DFT results

* HfPdAs in P-62m: r2SCAN F_vib including zero-point energy at 50 K 24 meV/atom, F_vib including zero-point energy at 100 K 18 meV/atom, F_vib including zero-point energy at 200 K -6 meV/atom, F_vib including zero-point energy at 298 K -42 meV/atom, F_vib including zero-point energy at 600 K -196 meV/atom, F_vib including zero-point energy at 1000 K -459 meV/atom
* BaSrLuAsO6 in F-43m: r2SCAN average volume per atom 13 A^3/atom
* In3Ga5Se5S3 in P3m1, at 1 GPa: r2SCAN+D3(BJ) reciprocal of the direction-averaged inverse hole effective mass 0.338 m₀
* Zn2Al3 in C2/m: r2SCAN reflectance at 450 nm 90 %, reflectance at 550 nm 89 %, reflectance at 633 nm 88 %, reflectance at 650 nm 88 %
* MgIn5Ga2 in I4/mmm: r2SCAN principal component of the electric field gradient at the magnesium site -0.57 ×10²¹ V/m², electric field gradient asymmetry η at the magnesium nucleus 0.00, absolute value of the nuclear quadrupole coupling constant of magnesium 2.74 MHz, max. NQR freq. (Mg) 0.822 MHz, principal component of the electric field gradient at the gallium site -1.05 ×10²¹ V/m², electric field gradient asymmetry η at the gallium nucleus 0.14
* full-Heusler Fe2CrSi: GW (G0W0 from r2SCAN) quasiparticle renormalization factor Z at the VBM 0.66, Z(CBM) 0.68
* YbU(BO3)2 in R-3: r2SCAN+U principal component of the electric field gradient at the boron site 2.69 ×10²¹ V/m², electric field gradient asymmetry η at the boron nucleus 0.03, absolute value of the nuclear quadrupole coupling constant of boron 2.64 MHz, max. NQR freq. (B) 1.32 MHz, principal component of the electric field gradient at the oxygen site -5.52 ×10²¹ V/m², electric field gradient asymmetry η at the oxygen nucleus 0.86
* La8NiIr3Au4 in R-3m: r2SCAN average volume per atom 28 A^3/atom
* Bi3SbSe6 in P2_1/m: HSE06 with spin–orbit coupling intrinsic electrical conductivity divided by the relaxation time at 600 K 0.0022 ×10¹⁸ per Ω m s, intrinsic electrical conductivity divided by the relaxation time at 900 K 0.055 ×10¹⁸ per Ω m s
* RuNi3Al4 in P4/mmm: HSE06 enthalpy of formation -0.8 eV/atom
* amorphous La55Si36Ti9 oxide: HSE06 (remark: a learned potential made the glass) theoretical E_g (with band tails) 5.119 eV
* Cu2ZnSiTe2Se2 in Fmm2: r2SCAN with spin–orbit coupling (remark: The undoped crystal's own electrons and holes change the coefficient by 10 μV/K or more up to 10¹⁹ per cm³ at 600 K and up to 10¹⁹ at 900 K, and the second set's often at heavier doping and lower temperature too. Those values, of which some even have their sign reversed, hang on the gap, and on giving electrons and holes the same relaxation time. r2SCAN usually makes a gap too narrow. HSE06 gives these bands a gap of 0.85 eV) Seebeck coefficient along a at zero doping and T = 300 K 87 μV K⁻¹, Seebeck coefficient along a at zero doping and T = 600 K 28 μV K⁻¹, Seebeck coefficient along a at zero doping and T = 900 K 6 μV K⁻¹, undoped thermopower at room temperature with ∇T along b -502 μV K⁻¹, undoped thermopower at 600 K with ∇T along b -318 μV K⁻¹, undoped thermopower at 900 K with ∇T along b -235 μV K⁻¹
* inverse spinel dizinc stannate in P4_122, substitutional lithium impurity at the zinc site (Li_Zn), lattice site 4a (0 0.22 0), growth environment most favourable for its incorporation: r2SCAN with HSE06 band edges formation energy (E_F = E_g/2) 0.98 eV
* Pt4Sb3As in P-6m2: r2SCAN real part of the dielectric function at 633 nm -16, imaginary part of the dielectric function at 633 nm 18
* ordered HgS0.2Te0.8 in Imm2, biaxially strained by +2% in the (010) plane: PET-OMAD-S (machine-learned potential) ΔE vs. the undeformed cell 5.238 meV/atom, direction-averaged in-plane stress σ_ip (positive for tension) 1.268 GPa
* ScGaTe2 in R-3m: r2SCAN+rVV10 plasma frequency ω_p 1.25 eV, root-mean-square Fermi velocity 3.48 ×10⁵ m/s, ρλ 145 ×10⁻¹⁶ Ω m², smallest intraband plasma frequency 1.05 eV, highest plasma frequency ω_p in any direction 1.34 eV, product of resistivity and electron mean free path along the most favourable axis 118 ×10⁻¹⁶ Ω m²